Calculated properties

| compound | space group | functional | volume of the conventional unit cell (Z = 1) [Å³] |
|---|---|---|---|
| CdIn2Ni9 | P-3m1 | PBEsol | 149.4 |